Simulation summary

Q: What does r²SCAN give for LaYAu2Ge2 (P3m1)?
A: The energy above hull is 0.0 meV/atom, the cohesive energy is 4.73 eV/atom, the states at Fermi level is 0.16 per eV per atom, the unenhanced Sommerfeld coefficient is 2.28 mJ/(mol K²), the density is 9.48 g/cm³ and the formation energy with spin-orbit coupling is -0.974 eV/atom.

Task: estimate the r2SCAN+rVV10 result for BTe2Y5 (Pbam).
Answer: energy above hull 60 meV/atom, cohesive energy 5.01 eV/atom, states at Fermi level 0.59 per eV per atom, unenhanced Sommerfeld coefficient 11.20 mJ/(mol K²), density 5.59 g/cm³ and formation energy with spin-orbit coupling -0.879 eV/atom

Task: estimate the r²SCAN result for SrPd5Ga2 (Immm).
Answer: energy above hull 23 meV/atom, cohesive energy 4.16 eV/atom, states at Fermi level 0.28 per eV per atom, unenhanced Sommerfeld coefficient 5.28 mJ/(mol K²) and density 8.82 g/cm³

Q: What does r²SCAN give for LaPt3Si2 (C2/m)?
A: The energy above hull is 90 meV/atom, the cohesive energy is 6.09 eV/atom, the states at Fermi level is 0.44 per eV per atom, the unenhanced Sommerfeld coefficient is 6.18 mJ/(mol K²), the density is 11.94 g/cm³ and the formation energy with spin-orbit coupling is -1.018 eV/atom.

Task: estimate the r²SCAN result for ScMgCd2 (Fm-3m).
Answer: energy above hull 0.0 meV/atom, cohesive energy 2.25 eV/atom, states at Fermi level 0.35 per eV per atom, unenhanced Sommerfeld coefficient 3.32 mJ/(mol K²) and density 5.84 g/cm³

Task: estimate the r²SCAN result for CeRhSb (Pnma).
Answer: energy above hull 0.0 meV/atom, cohesive energy 5.07 eV/atom, states at Fermi level 0.98 per eV per atom, unenhanced Sommerfeld coefficient 6.93 mJ/(mol K²) and density 8.95 g/cm³

Q: What does r2SCAN+rVV10 give for amorphous B60N40 (2.518 g/cm3) (remark: a learned potential made the glass)?
A: The vibrational entropy at 300 K is 0.802 k_B per atom and the zero-point energy is 142 meV/atom.

Task: estimate the r2SCAN+rVV10 result for Zn(NH3)CO3 (Pna21).
Answer: isochoric heat capacity (50 K) 27.9 J/(mol K), isochoric heat capacity (100 K) 56.7 J/(mol K), isochoric heat capacity (200 K) 92.7 J/(mol K), isochoric heat capacity (298 K) 115.2 J/(mol K), isochoric heat capacity (600 K) 157.5 J/(mol K) and isochoric heat capacity (1000 K) 184.5 J/(mol K)